HSE06 run on KLiYF5 in P2_1/c, monoclinic, Y interstitial finished: transition level ε(+1/+2) measured from the VBM = 6.94 eV, transition level ε(+1/+2) measured down from the CBM = 2.63 eV, transition level ε(0/+1) measured from the VBM = 8.19 eV, transition level ε(0/+1) measured down from the CBM = 1.37 eV
r2SCAN+rVV10 run on Tl4Os3TaO12 in C2, monoclinic finished: energy gain ΔE of the lowest spin order identified, collinear or noncollinear, vs. the candidate's own order = 0.0 meV per magnetic atom, energy gain of noncollinear order at fixed geometry = 0.0 meV per magnetic atom, noncollinear stabilization energy relative to the most stable collinear configuration = 0.0 meV per magnetic atom, energy gain of noncoplanar order over the lowest coplanar or collinear state = 0.0 meV per magnetic atom, energy of the FM state above the lowest magnetic order (collinear or noncollinear) = 194 meV per magnetic atom, magnetization allowing for noncollinear spins = 0.00 T
r2SCAN+rVV10 run on Ba5SeS4 in Immm, orthorhombic, absolute temperature 300 K finished: third- to second-order force ratio F3/F2 in percent at classical thermal displacements = 19, percentage of the inverse lifetime of heat-carrying phonons due to four-phonon collisions = 8, percentage of lattice thermal conductivity from wave-like tunnelling = 5
r2SCAN+rVV10 run on In2SbAs in I-42d, tetragonal, pair of As_Sb and Sb_As antisite defects, charge: 0 finished: energy required to interchange two atoms on nearby lattice sites = 0.10 eV
r2SCAN+U run on RbLi2CeBr6 in R-3, rhombohedral finished: formation energy from the elements = -1.99 eV/atom
r2SCAN run on V2CuAl in P2_1/m, monoclinic finished: magnitude of CQ(Al) = 3.82 MHz, max. NQR freq. (Al) = 1.05 MHz
r2SCAN+D3(BJ)-ATM run on ScAsSe (001) surface in Pnma, orthorhombic, slab thickness = 4.5 Å finished: surface ionization energy = 5.59 eV
r2SCAN+rVV10 shifted to the HSE06 gap run on RbLiPuCl5 in C2/c, monoclinic finished: index of refraction at 27° to the a-axis for a wavelength of 589 nm = 1.63, n(589 nm) at 48° from c = 1.63, RI at 589 nm (along b) = 1.64
r2SCAN with HSE06 band edges run on Ba2Bi2O7 in Imma, Ba vacancy, site 4c at 0.25 0.25 0.25 finished: transition level ε(+1/+2) measured from the VBM = 1.16 eV, transition level ε(+1/+2) measured down from the CBM = 0.28 eV
PBEsol run on Ca2Au2PSb in P3m1, at 2 GPa (remark: without LO-TO splitting) finished: maximum zone-center phonon frequency (no LO-TO splitting) = 224 1/cm
r2SCAN+rVV10 run on NaTlPuBr6 in P-31c, trigonal finished: mh* (ab plane) = 1.1 m₀, hole effective mass along c = 1.0 m₀
HSE06 run on Li2MgGa in Fm-3m, cubic finished: average DOS within approximately ±0.2 eV of the Fermi level = 0.258 states/eV per atom, mean carrier speed at the Fermi energy = 11.14 10⁵ m/s, G_Hill = 24.38 GPa, isotropic Young's modulus in the Voigt–Reuss–Hill (VRH) scheme = 59.11 GPa, elastic tensor component C11 = 45.60 GPa, elastic tensor component C12 = 28.55 GPa
r2SCAN shifted to the HSE06 gap run on HgS2O7 in P2_1/c, monoclinic finished: refractive index in the long-wavelength limit = 1.68, electronic part of the relative permittivity (εel) = 2.83, refractive index at a wavelength of 589 nm = 1.70, optical anisotropy Δn in the long-wavelength limit = 0.017, Δn(589 nm) = 0.018, Abbe number = 47
r2SCAN run on K2CeO3 in C2/m, monoclinic finished: cell volume per atom = 17.5 A^3/atom
HSE06 run on C in R-3m, rhombohedral, sheared by +3.6% between the [1-100] and [11-20] axes finished: calculated bandgap = 0.00 eV; vs experiment: C (diamond, Fd-3m): band gap = 5.47 eV (undoped)
r2SCAN run on Y2MnGa6 in Fm-3m, cubic finished: μ_Mn = 2.97 μ_B, μ_Ga = -0.04 μ_B
r2SCAN run on CaAl2SiN4 in Pmn2_1, orthorhombic finished: electron effective mass along a = 0.38 m₀, effective electron mass in the c direction = 0.46 m₀, me*[010] = 0.51 m₀
AMSET without the carriers' screening of phonons (r2SCAN's bands fitted to HSE06's, with spin-orbit coupling) run on Ag2InGaTe2Se2 in C2, monoclinic, temperature: 900, bands: hse06, carriers: holes, doping: 19 finished: Seebeck coefficient calculated with AMSET at 900 K and a hole concentration of 10¹⁹ cm⁻³ = 451 uV/K, p-type PF_max (AMSET, 900 K) = 12.5 μW/(cm K²), p-type PF_max (AMSET, best axis, 900 K) = 13.4 μW/(cm K²), AMSET p-type PF_best/PF_worst at 900 K and the optimal doping for the best axis = 1.1, peak p-type ZT at 900 K with an assumed lattice thermal conductivity = 0.80
r2SCAN run on Zr5Fe2Au in I4/mcm, tetragonal finished: principal component of the electric field gradient at the iron site = -3.89 ×10²¹ V/m², quadrupole asymmetry parameter for iron = 0.24
r2SCAN+rVV10 run on Rb2LiGaAs2 in Ibam finished: ratio of bulk modulus to shear modulus = 1.68, longitudinal wave velocity = 3.35 km s⁻¹, shear wave velocity = 1.93 km s⁻¹, average sound speed v_avg = 2.14 km s⁻¹, characteristic Debye temperature Θ = 214 K, minimal lattice thermal conductivity (k_min) = 0.45 W m⁻¹ K⁻¹
r2SCAN run on Sc2Zn15Ga2 in R-3m, rhombohedral finished: wavelength of the dip in R(λ) = 660 nm, reflectance at the dip minimum = 59 %
HSE06 run on O-Te glass (33.3 at.% Te, balance O), Sb dopant on a Te site, average over sites (remark: this method missed its lab check; a learned potential made the glass; only 2 of 6 sites gave a value) finished: vertical transition level (+1 → 0) relative to the valence band maximum = 3.54 eV, vertical defect level below Ec, charge state +1 to 0 = 0.38 eV, vertical transition level (-1 → 0) relative to the valence band maximum = 0.14 eV, vertical defect level below Ec, charge state -1 to 0 = 3.82 eV
r2SCAN+rVV10 run on BaBi3 in Pm-3m, (111) surface finished: work function Φ = 3.43 eV
r2SCAN run on Ca2HfZrO6 in P2_1/c, monoclinic finished: formation energy from the elements = -3.62 eV/atom
r2SCAN+rVV10 run on C8H8O2 in P2_1/c, monoclinic finished: energy above hull (E_hull) = 169 meV atom⁻¹, energy of cohesion = 5.04 eV/atom, D_calc = 1.38 g/cc
r2SCAN with spin–orbit coupling run on Ag2SiTe2Se in Cmc2_1, orthorhombic (remark: The undoped crystal's own electrons and holes change the coefficient by 10 μV/K or more up to 10¹⁸ per cm³ at 600 K and up to 10¹⁹ at 900 K, and the second set's often at heavier doping and lower temperature too. Those values hang on the gap, and on giving electrons and holes the same relaxation time. r2SCAN usually makes a gap too narrow. HSE06 gives these bands a gap of 1.03 eV) finished: intrinsic S at T = 600 K (DOS scattering model) = -523 uV/K, intrinsic S at T = 900 K (DOS scattering model) = -351 uV/K
r2SCAN run on Ti2GaAl2 in P4/m, tetragonal finished: ρλ along the worst axis = 18.3 ×10⁻¹⁶ Ω m²
PET-MAD-S 1.6 (machine-learned potential) run on Hf6SeS5 in P-62m finished: K0 = 156 GPa
r2SCAN run on ZrGeO4 in I41/a, at 300 K finished: phonon frequency at which cumulative κ_lat reaches 50% of the total = 96 1/cm, phonon frequency at which cumulative κ_lat reaches 90% of the total = 264 1/cm
HSE06 run on Ba2ZnAsBi in P2_1/m, monoclinic, -3% equibiaxial strain in (010) finished: longest Bi–X distance (X = first-shell neighbor) = 2.804 Å, lattice strain perpendicular to the (010) planes = 1.553 %
r2SCAN+rVV10 run on Al0.69Si0.26B0.05O1.63 glass (remark: a learned potential made the glass) finished: phonon heat capacity Cv(100 K) in the harmonic approximation = 0.238 J/(g K), phonon heat capacity Cv(150 K) in the harmonic approximation = 0.406 J/(g K), phonon heat capacity Cv(200 K) in the harmonic approximation = 0.553 J/(g K), phonon heat capacity Cv(250 K) in the harmonic approximation = 0.675 J/(g K), phonon heat capacity Cv(300 K) in the harmonic approximation = 0.775 J/(g K), phonon heat capacity Cv(400 K) in the harmonic approximation = 0.919 J/(g K)
r2SCAN run on In2SnPb in I-4m2, tetragonal, [010] axis strained uniaxially by +1% finished: lowest ω_opt(Γ) (< 0 if imaginary) = 45.54 1/cm